Computed values

Task: estimate the r²SCAN result for orthorhombic Ga5Al2N7 (gallium aluminum nitride) in Imm2 (Imm2 site ordering, fraction of unlike pairs = 48%).
Answer: total energy with respect to the Imm2 configuration with 29% unlike-atom pairs -2.333 meV atom⁻¹